Computed values

PBE-D3 gives (CH3)2BSCH3 (T = 450 °C) a reaction energy on oxide of -0.36 eV, a log10 of the selectivity for oxide of -0.05, a log10 of the exposure that coats the hole, in Pa·s of 4.30 and a log10 of the slower surface's coated share of -0.03.
DFT-r2SCAN predicts that LaZn2 [Imma, No. 74] has a density of 6.78 g/cm³, an energy above competing phases of -46 meV/atom, a cohesive energy of 2.69 eV/atom and a states at Fermi level of 0.84 per eV per atom.
rSCAN gives IrCuAl4 [I422, No. 97] (remark: doubtful: it includes the strain energy of another functional's geometry) a formation energy of -0.4 eV per atom.
r²SCAN+rVV10 gives Ni2Bi6I3 [Imm2] a formation energy of -0.1 eV per atom.
DFT-PBEsol gives γ-CuTi-type ZrAg (+3.6% [110] uniaxial strain, lateral dimensions fixed) an electron-phonon coupling constant λ of 0.286 and an electrons' mean free path at 300 K of 8.247 nm.
DFT-PBEsol predicts that alpha-WC has a lattice constant a of 2.898 Å, a lattice constant c of 2.828 Å, a density of 15.81 g/cm³, a mean distance to the nearest neighbour of 2.191 Å, a shortest distance from C to its first shell of neighbours of 2.191 Å and a longest distance from C to its first shell of neighbours of 2.191 Å. Experiment gives it a = 2.907, c = 2.836 Å (WC type) and a density of 15.6 g/cm³ (298 K).
DFT-PBEsol predicts that cubic ReO3 [Pm-3m] (at 10 GPa) has an elastic constant C44 of 64.43 GPa, a Poisson's ratio (Hill average) of 0.304, a longitudinal speed of sound in a polycrystal of 8.037 km/s, a transverse speed of sound in a polycrystal of 4.264 km/s and an elastic Debye temperature of 605.1 K. Experimentally, ReO3 (ReO3 type, Pm-3m) at ambient pressure has a C44 of 68 GPa (single crystal, 303 K, free vibration resonance) and a Debye temperature of 460 K (calorimetric, from low-temperature specific heat). Experimentally, ReO3 (cubic, Pm-3m) at ambient pressure has a Poisson's ratio of 0.212 (300 K, Hill average from single-crystal elastic constants, ultrasonic pulse).
DFT-r2SCAN predicts that Sr4O(PO4)2 [I-42m, No. 121] has a density of 3.99 g/cm³, an energy above competing phases of 93 meV/atom and a cohesive energy of 5.66 eV/atom.